Crystal, Symmetry, Theory, Smallest nickel–nickel separation d_min [Å], Closest Ni–V contact distance [Å], Closest Ni–Te contact distance [Å]
Ni1 Te1 V1, P-3m1, r2SCAN+rVV10, 2.44, 2.46, 2.58